crystal & space group & method & hull distance [meV per atom] & E_coh [eV/atom] & DOS at E_F [per eV per atom] & bare linear specific-heat coefficient γ_b [mJ/(mol K²)] & density ρ [g/cm³] & heat of formation with spin-orbit effects included [eV/atom] \\
\hline
K3CePa3Se8 & R-3m & r²SCAN+rVV10 & 63 & 4.96 & 0.47 & 16.5 & 5.57 & -1.665 \\